Computed values

Task: estimate the r²SCAN with HSE06 band edges result for Li_i in scandium carbodiimide [R-3c, #167] (in equilibrium with the host's decomposition products) (remark: further charges may be stable).
Answer: midgap formation energy -0.06 eV

Q: What does r²SCAN with HSE06 band edges give for Pr on Mg's site in MgAl2O4 spinel [Fd-3m] (in the growth that favours it most) (remark: further charges may be stable)?
A: The midgap formation energy is 1.62 eV.

Task: estimate the r²SCAN with HSE06 band edges result for Mg on Sc's site in Sc2S3 [Fddd] (site 16g at 0.12 0.12 0.38, in the growth that favours it most).
Answer: midgap formation energy 0.51 eV

Q: What does r²SCAN+rVV10 with HSE06 band edges give for Ga_Al in ordered Ga0.2Al0.8Sb [Imm2, #44] (Wyckoff position 4d (0, 0.4, 0.0), growth conditions most favorable for the defect)?
A: The midgap formation energy is 0.00 eV.